We ran r2SCAN+U+rVV10 on monoclinic Co(HSeO3)2·2H2O in P2_1/c, No. 14 and found that its in-plane effective mass of holes is 16 m_e, its valence-band density-of-states effective mass is 6.8 m_e, its N_v at room temperature is 4.5e+20 cm⁻³, its E(VB) − E(VB−1) in the spin channel of the valence-band maximum is 0.00 eV and its magnitude of the VBM offset between spin channels is 0.22 eV. When monoclinic CuCrP2Se6 in C2, No. 5 is calculated with r2SCAN+rVV10, the in-plane effective mass of holes is 1.3 m_e, the valence-band density-of-states effective mass is 1.3 m_e, the N_v at room temperature is 3.8e+19 cm⁻³, the E(VB) − E(VB−1) in the spin channel of the valence-band maximum is 0.13 eV and the magnitude of the VBM offset between spin channels is 0.06 eV.